First-principles data

According to r²SCAN+rVV10 with HSE06 band edges, AlNbO<sub>4</sub> (001) with a SrV<sub>2</sub>O<sub>6</sub> (100) overlayer has a valence band offset (film relative to the substrate) of -2.24 eV and a conduction band offset (film relative to the substrate) of -3.15 eV.

At the r²SCAN+rVV10 with HSE06 band edges level, orthorhombic SrZrO<sub>3</sub> (001) with a cubic CdS (110) overlayer shows a valence band offset (film relative to the substrate) of 1.29 eV and a conduction band offset (film relative to the substrate) of -1.90 eV.